DFT results

r²SCAN+rVV10 run on Cmcm Fe3Al2Si4(001) on P63/mmc LaSeF(0001) (remark: this method failed a lab check: work of separation) finished: interfacial work of separation = 1.24 J/m^2